Within LDA, β-HgS (F-43m) is found to have a unit cell volume (Z = 4) of 197.5 Å³ and a volume per atom of 24.69 Å³.
Within r²SCAN+D3(BJ), Ca₃Ag₃SbP₂ (P-62m) is found to have a unit cell volume of 380.1 Å³ and a number of formula units Z of 2.
Within GGA-PBE, Ge₃C (P3m1) is found to have a unit cell volume (8 atoms) of 142.0 Å³.
Cu₃SnO (P-4m2) was studied in PET-OMat-S (machine-learned potential), where its unit cell volume equals 74.72 Å³ and its number of atoms in the cell equals 5.
ZrNiZnAl (P-3m1) was studied in BEEF-vdW, where its unit cell volume (Z = 2) equals 128.3 Å³.
TiTaO4 (P21/c) was studied in MACE-MPA-0 (machine-learned potential), where its unit cell volume (24 atoms) equals 272.8 Å³.
Within PET-MAD-S 1.6 (machine-learned potential), TaTiNb₄Ge₄ (P4/m) is found to have a unit cell volume (Z = 1) of 165.1 Å³.
Sr₂TiTaO₆ (P4/mmm) was studied in GGA-PBE, where its unit cell volume (Z = 1) equals 129.2 Å³ and its volume per atom equals 12.92 Å³.
Na₂ZnGe₂Se₆ (I4/mcm) was studied in HSE, where its unit cell volume equals 1191 Å³ and its number of atoms in the cell equals 44.
Nb₆AlAu (Pm-3) was studied in GGA-PBEsol, where its unit cell volume (8 atoms) equals 137.4 Å³.
Within HSE, V₄Fe₂NiPtSn₄ (I-4) is found to have a unit cell volume of 397.0 Å³ and a number of formula units Z of 2.
Within r²SCAN+D4, CsSc(SeO₃)₂ (Pnma) is found to have a unit cell volume (Z = 4) of 680.8 Å³.